Simulation summary

| compound | space group | system | functional | phonon frequency at 50% of cumulative κ$_{lat}$ (grain size 100 nm) [cm-1] | phonon frequency at 90% of cumulative κ$_{lat}$ (grain size 100 nm) [cm-1] |
|---|---|---|---|---|---|
| F$_3$Ga$_2$O$_9$P$_3$ | P6$_3$/m | T/K = 300 | DFT (r2SCAN) | 51 | 256 |
| O$_3$Pb$_2$ | R$\bar{3}$ | T/K = 600 | r2SCAN+rVV10 | 41 | 215 |
| AsBiCu$_2$O$_6$ | Pnma | T/K = 300 | DFT (r2SCAN) | 66 | 280 |
| MnPtSe$_4$ | C2/m | T/K = 300 | r2SCAN+rVV10 | 64 | 118 |
| Mn-cordierite (Al$_4$Mn$_2$O$_{18}$Si$_5$) | - | T/K = 600 | r2SCAN+U | 66 | 351 |
| O$_9$P$_2$SiV | P4/ncc | T/K = 600 | r2SCAN+U | 66 | 594 |
| Cr$_3$GaMn$_2$S$_8$ | R$\bar{3}$m | T/K = 300 | DFT (r2SCAN) | 72 | 200 |
| F$_6$MgNiZn | P$\bar{3}$1c | T/K = 600 | r2SCAN+U | 76 | 221 |